{"formula": "strontium iodide (SrI2)", "sg": "Pbca", "xc": "r2SCAN", "cell volume [Å³]": 1025, "number of atoms in the cell": 24, "volume per atom [Å³]": 42.70}
{"formula": "CdCl2", "sg": "P-4m2", "xc": "PBE+D3(BJ)", "cell volume [Å³]": 86.10, "number of formula units Z": 1, "volume per atom [Å³]": 28.70}
{"formula": "Pt2ReW", "sg": "Pmm2", "xc": "r2SCAN", "cell volume (4 atoms) [Å³]": 60.08}
{"formula": "pyrochlore lanthanum hafnate", "xc": "r2SCAN", "cell volume (Z = 8) [Å³]": 1250}